Compound & Symmetry & System & Method & Sommerfeld coefficient [mJ/(mol K²)] \\
\hline
ZrV2C & P6_3/mmc & - & PBEsol+DMFT & 15.984 \\
CoNi3 & R-3m & +1.6% biaxial strain parallel to (0001) & PBEsol+DMFT & 76.48 \\